Computed values

[DFT (r2SCAN)] LiRhCu6 [P-6m2]: ε1 at 633 nm = -7.5, optical dielectric constant (imaginary part, 633 nm) = 23